Simulation summary

formula & symmetry & case & method & remark & result \\
\hline
AgAlSe₂ (101) grown on AlP (100) & - & - & r2SCAN+rVV10 & - & work of separation 0.97 J m⁻²; smallest cross-interface atomic separation 2.29 Å; interfacial dipole -0.15 eV \\
C₂H₄CuN₈O₂ & P-1, #2 & (10-1) surface plane, H termination above N, from the bulk band edges & HSE06 hybrid DFT & - & surface electron affinity 3.9 eV \\
CdGe₂I₆ & C2/m, #12 & - & rVV10 & - & frequency of the lowest Γ-point optical mode (negative values denote imaginary frequencies) 34.55 cm-1 \\
ordered AuScTe₀.₂₅Se₁.₇₅ & Pm, #6 & using the Au₄In₄TeSe₇ cell parameters & DFT-LDA & doubtful: a control may not isolate what it is meant to, or may not be quite as described & calculated band gap 1.2 eV \\
Zr₂CuGe₄ & Cmcm, #63 & - & r2SCAN meta-GGA & - & magnetization M 0.0 μB per atom \\
BaAlRuO₆ & P312, #149 & 99Ru Mössbauer spectroscopy & r2SCAN meta-GGA & - & isomeric shift of ruthenium referred to Ru metal 0.55 mm/s; eQV_zz(Ru) -1.62 mm/s; principal component of the electric field gradient at the ruthenium site -20.9 ×10²¹ V/m²; Ru-site field-gradient asymmetry parameter 0.03 \\
HfZr₂Sb₃ & Cmcm, #63 & - & r2SCAN meta-GGA & - & magnetization M 0.0 μB per atom \\
Sr₂IrGe & Amm2, #38 & - & r2SCAN meta-GGA & - & ε_1 at 633 nm -3.3; ε″(633 nm) 17 \\
Sr₂TiO(PO₄)₂ & Cc, #9 & strontium-site vacancy, 4a position with (x, y, z) = (-0.0, 0.04, -0.0) & HSE06 hybrid DFT & - & donor level (+/0) above E_v 1.39 eV; donor level (+/0) below E_c 3.15 eV; transition level (0/2-) above E_v 1.41 eV; transition level (0/2-) below E_c 3.13 eV \\
SnGeO₃ & R-3, #148 & - & r2SCAN+rVV10 & - & κ-weighted median phonon MFP (r2SCAN, BTE, 300 K) 206.8 nm; average lattice thermal conductivity κ_L at 300 K without isotope scattering (Boltzmann transport equation, r2SCAN) 21.53 W/(m·K); relative weight of four-phonon processes in the scattering of heat-conducting phonons at 300 K (r2SCAN Boltzmann transport) 2.7 % \\
KPN₂ & Fd-3m, #227 & using the RbPN₂ cell parameters & vdW-DF-cx & - & calculated band gap 2.1 eV \\
LaYRu2Sn2 & Cm & - & r2SCAN meta-GGA & - & elastic tensor component C44 36.8 GPa; elastic tensor component C55 33.3 GPa; elastic tensor component C66 51.1 GPa; elastic tensor component C15 -0.6 GPa; elastic tensor component C25 9.7 GPa; elastic tensor component C35 -18.6 GPa \\
C10H8Cl2Fe & C2/c & - & r2SCAN+rVV10 & - & electron DOS mass m_de 5.2 m_e; effective DOS N_c (T = 300 K) 3e+20 cm⁻³; energy distance from the lowest conduction band to the next 0.10 eV; valence-band density-of-states effective mass 31 m_e; 300 K effective density of valence-band states N_V 4.3e+21 cm⁻³; E(VB) − E(VB−1) 0.00 eV \\
Sr₂PtSi₃ & P6/mmm, #191 & - & r2SCAN meta-GGA & - & ε_1 at 633 nm 5.0; ε″(633 nm) 7.6 \\
Rb5Br4F & I4 & - & r2SCAN+rVV10 & - & electron DOS mass m_de 0.40 m_e; effective DOS N_c (T = 300 K) 6.3e+18 cm⁻³; energy distance from the lowest conduction band to the next 1.71 eV; effective hole mass 3.7 m_e; valence-band density-of-states effective mass 7.0 m_e; 300 K effective density of valence-band states N_V 4.7e+20 cm⁻³ \\
CuMn₃I₈ & C2/m, #12 & - & r2SCAN+U+rVV10 & - & intraband plasma frequency 0.81 eV; √⟨v_F²⟩ 1.82 ×10⁵ m/s; ρ_0 × λ 152 ×10⁻¹⁶ Ω m²; minimum unscreened plasma frequency 0.60 eV; largest principal plasma frequency 1.05 eV; ρλ along the most favorable axis 88.5 ×10⁻¹⁶ Ω m² \\